Si0.4N0.4O0.2 glass, Y on the Si site, mean of the individual site values | DFT-HSE06 (remark: this method missed its lab check in oxides; a learned potential made the glass) | unrelaxed charge transition level from E_VBM, 0 → -1 in the 0 geometry: 2.15 eV | vertical transition level (0 → -1), depth below the conduction band minimum: 2.66 eV
fibrous red phosphorus (P), small electron polaron | r2SCAN+rVV10 (remark: no self-trapped carrier was found) | stabilisation energy of the self-trapped state: 0.00 eV
tetragonal Ba3Fe2O5Te [P4/mmm, no. 123] | DFT-r2SCAN | square root of the per-axis mean-square displacement (MSD) of Ba at 0 K: 0.036 Å | square root of the per-axis mean-square displacement (MSD) of Fe at 0 K: 0.041 Å | square root of the per-axis mean-square displacement (MSD) of O at 0 K: 0.061 Å | square root of the per-axis mean-square displacement (MSD) of Te at 0 K: 0.039 Å
rhombohedral YIrAl4Ge2 [R-3m, no. 166] | DFT-r2SCAN | average QTAIM atomic volume of Y: 16.2 Å^3 | average QTAIM atomic volume of Ir: 39.7 Å^3 | average QTAIM atomic volume of Al: 7.5 Å^3 | average QTAIM atomic volume of Ge: 33.9 Å^3
monoclinic Ca2CuAu [P2_1/m, no. 11] | DFT-r2SCAN | calcium 3d density of states at the Fermi energy per eV per calcium atom: 0.52 | copper 3d density of states at the Fermi energy per eV per copper atom: 0.058 | gold 5d density of states at the Fermi energy per eV per gold atom: 0.050
orthorhombic NaPtUSe3 [Cmcm, no. 63] | DFT-r2SCAN | U spin moment magnitude (with SOC): 1.68 μ_B
fcc Pd(100)/orthorhombic BaTiO3(100) junction | r2SCAN+rVV10 (remark: this method failed a lab check: work of separation) | interface separation energy: 1.90 J/m²
monoclinic Pa2ICl8 [C2/m, no. 12] | r2SCAN+rVV10 | electron effective mass m_e* along the c direction: 1.4 m_e